Simulation summary

According to r²SCAN, Hf2IrN2 (I4/mmm) has a root-mean-square Fermi velocity of 6.98 ×10⁵ m/s and a maximum plasma frequency of 6.44 eV.